First-principles data

compound	symmetry	method	remark	result
high-pressure δ-vanadia	-	PBEsol	-	cell volume 283.5 Å³; number of formula units Z 4
chromium(II) hydride (CrH2)	I4/mmm	r²SCAN	doubtful: it relaxed to a cell whose proportions differ from the given one's by over 8%	cell volume (Z = 2) 40.44 Å³